Simulation summary

When monoclinic lithium metavanadate is calculated with r2SCAN, the heat of formation is -2.53 eV per atom. We ran PBEsol on CrCl2 (space group Pnnm) and found that its heat of formation is -0.93 eV per atom. Experiment gives CrCl2 (Pnnm) a formation enthalpy of -395.4 kJ/mol (orthorhombic, 298 K). When Ti$_{3}$Mo$_{2}$Rh (space group P4/mmm) is calculated with r2SCAN, the heat of formation is -0.36 eV per atom. When FePt$_{5}$ (space group Cmmm) is calculated with r2SCAN, the heat of formation is -0.23 eV per atom. We ran LDA on chalcopyrite AISe (remark: doubtful: it includes the strain energy of another functional's geometry) and found that its heat of formation is -0.33 eV per atom. As measured, AgInSe2 (I-42d) has a formation enthalpy of -241.8 kJ/mol. We ran HSE06 on LiMn$_{2}$IO$_{6}$ (space group R3) and found that its heat of formation is -1.22 eV per atom. We ran RPA@r2SCAN on NbZnCd$_{2}$ (space group P4/mmm) (remark: doubtful: it includes the strain energy of another functional's geometry) and found that its heat of formation is 0.02 eV per atom. We ran r2SCAN+U on KCuCl$_{2}$F (space group I4/mcm) and found that its heat of formation is -1.68 eV per atom. When Ba2AgAu4Ga3 (space group P-4m2) is calculated with r2SCAN, the heat of formation is -0.57 eV per atom. When LiAgRhCl$_{6}$ (space group P$\bar{3}$1c) is calculated with r2SCAN, the heat of formation is -0.99 eV per atom. When Sc5InGe2 (space group I4/mcm) is calculated with r2SCAN, the heat of formation is -0.74 eV per atom. We ran rev-vdW-DF2 on ilmenite potassium metaantimonate and found that its heat of formation is -1.71 eV per atom.